DFT results

When Ta3W2Ni (Cmmm) is calculated with r²SCAN, the cell volume V is 193.6 Å³, the number of formula units Z is 2 and the volume per atom is 16.13 Å³.

When LuGa2 (P6/mmm) is calculated with r²SCAN, the volume of the conventional unit cell is 58.92 Å³, the number of formula units Z is 1 and the volume per atom is 19.64 Å³.

We ran AM05 on YAlBN3 (P3m1) and found that its volume of the unit cell is 66.62 Å³ and its number of formula units Z is 1.

When AuGaTe2 (I-42d) is calculated with MS0, the unit cell volume (Z = 4) is 468.6 Å³.

We ran PET-OMat-S (machine-learned potential) on Ga3AlSb3N (Pmm2) and found that its cell volume is 190.2 Å³ and its number of atoms in the cell is 8.

We ran PBEsol on ZnTaVO6 (Cm) and found that its unit cell volume (18 atoms) is 208.4 Å³.

We ran PBE on BaSrZrTiO6 (Pmm2) and found that its volume of the unit cell (10 atoms) is 139.6 Å³.

We ran r²SCAN on CaZnAl (C2/m) and found that its unit cell volume is 257.9 Å³ and its number of atoms in the cell is 12.

We ran r²SCAN on NaLiAs2S4 (Pc) and found that its unit cell volume is 350.6 Å³ and its number of formula units Z is 2.

When VMo2B4 (Immm) is calculated with r²SCAN, the unit cell volume (14 atoms) is 129.4 Å³ and the volume per atom is 9.240 Å³.

We ran PBE+U on ScZn2CrO5 (P63/mmc) and found that its volume of the unit cell (Z = 2) is 215.6 Å³.

We ran PET-OMat-S (machine-learned potential) on A15 Nb3Ga and found that its volume of the conventional unit cell is 140.0 Å³ and its number of atoms in the cell is 8.

When W2IrCo (Pmmm) is calculated with PBEsol, the unit cell volume is 55.27 Å³ and the number of atoms in the cell is 4.

We ran PBEsol on lanthanum yttriate (LaYO3) (P-3m1) and found that its unit cell volume (10 atoms) is 146.4 Å³ and its volume per atom is 14.64 Å³.

When yttrium tetraboride (YB4) (P4/mbm) is calculated with r²SCAN, the unit-cell volume is 202.6 Å³ and the number of atoms in the cell is 20.

When Cs2InBr5 (P4/mmm) is calculated with HSE06, the unit cell volume is 342.5 Å³ and the number of atoms in the cell is 8.

We ran r²SCAN on Pt4Ag (C2/m) and found that its unit cell volume (10 atoms) is 155.7 Å³.

We ran r²SCAN on sodium hydrogen phosphoramidate (NaPO3NH3) (P63) and found that its unit cell volume is 171.2 Å³ and its number of formula units Z is 2.

We ran HISS on VNi6Bi (P4/mmm) and found that its volume of the unit cell (Z = 1) is 95.62 Å³.

We ran LDA on Mo4SeTe7 (P3m1) and found that its conventional cell volume is 277.4 Å³ and its number of atoms in the cell is 12.

When Mg3WN3 (Cmcm) is calculated with r²SCAN, the volume of the unit cell is 321.5 Å³ and the number of formula units Z is 4.

We ran PBEsol on CsK3Au2Bi2 (Pm) and found that its unit cell volume is 291.9 Å³ and its number of formula units Z is 1.

When LaNiIn2 (Cmmm) is calculated with PET-OMat-S (machine-learned potential), the unit-cell volume is 385.0 Å³, the number of formula units Z is 4 and the volume per atom is 24.06 Å³.

We ran r²SCAN on RbBaTeF (P4/nmm) and found that its cell volume (Z = 2) is 259.8 Å³.